{"compound": "orthorhombic CaZrGe2Si2", "space_group": "Imm2", "method": "PET-OMAD-S (machine-learned potential)", "lowest optical phonon at the zone centre (negative if imaginary) [cm⁻¹]": 47.62}
{"compound": "rhombohedral Al4As3Sb", "space_group": "R3m", "system": "-1% equibiaxial strain in (0001)", "method": "PET-OMAD-S (machine-learned potential)", "lowest optical phonon at the zone centre (negative if imaginary) [cm⁻¹]": 46.04}
{"compound": "full-Heusler ScPt2Sn", "method": "GGA-PBEsol", "lowest optical phonon at the zone centre (negative if imaginary) [cm⁻¹]": 39.62}
{"compound": "rhombohedral InBPSb", "space_group": "R3m", "method": "PET-OMat-S (machine-learned potential)", "lowest optical phonon at the zone centre (negative if imaginary) [cm⁻¹]": 71.69}
{"compound": "tetragonal Mg3S2Se", "space_group": "I-4m2", "method": "GGA-PBEsol", "lowest optical phonon at the zone centre (negative if imaginary) [cm⁻¹]": 80.36, "mean lattice thermal conductivity at 300 K [W/(m K)]": 12.91, "lattice thermal conductivity across the c axis at 300 K [W/(m K)]": 14.82, "mean lattice thermal conductivity at 300 K with a single isotope of each element [W/(m K)]": 13.51}
{"compound": "hexagonal HfNbN2", "space_group": "P-6m2", "method": "GGA-PBEsol", "lowest optical phonon at the zone centre (negative if imaginary) [cm⁻¹]": 141.3, "resistivity from phonons at 300 K (in the basal plane) [μΩ cm]": 32.91, "resistivity from phonons at 300 K (along c) [μΩ cm]": 15.49, "electron-phonon coupling constant λ": 0.442, "electrons' mean free path at 300 K [nm]": 6.093}
{"compound": "TiTaRu2", "space_group": "P4/mmm", "method": "GGA-PBEsol", "lowest optical phonon at the zone centre (negative if imaginary) [cm⁻¹]": 125.6}
{"compound": "hcp Cd", "space_group": "P63/mmc", "system": "+4.5% shear strain between [0001] and [11-20]", "method": "PET-OMat-S (machine-learned potential)", "lowest optical phonon at the zone centre (negative if imaginary) [cm⁻¹]": 28.90}
{"compound": "zinc-blende beryllium telluride", "system": "+1.2% equibiaxial strain in (110)", "method": "GGA-PBEsol", "lowest optical phonon at the zone centre (negative if imaginary) [cm⁻¹]": 456.2, "mean lattice thermal conductivity at 300 K [W/(m K)]": 77.03, "mean lattice thermal conductivity at 300 K with a single isotope of each element [W/(m K)]": 153.2}
{"compound": "monoclinic SrCaCd4P4", "space_group": "C2/m", "method": "PET-OMAD-S (machine-learned potential)", "lowest optical phonon at the zone centre (negative if imaginary) [cm⁻¹]": 55.49}
{"compound": "monoclinic InTaCl8", "space_group": "P2", "method": "PET-OMat-S+D3(BJ) (machine-learned potential)", "lowest optical phonon at the zone centre (negative if imaginary) [cm⁻¹]": 44.02}
{"compound": "hexagonal niobium phosphide", "space_group": "P-6m2", "system": "-2.25% equibiaxial strain in (10-10)", "method": "optB88-vdW", "lowest optical phonon at the zone centre (negative if imaginary) [cm⁻¹]": 341.9}